When Sr4Au5Ge2 (P2/m) is calculated with DFT-r2SCAN, the density of states at the Fermi energy including spin-orbit interaction is 0.41 per eV per atom.

We ran DFT-r2SCAN on NbPd4Au (C2/m) and found that its position of the reflectivity dip is 530 nm and its minimum reflectance of the dip is 58 %.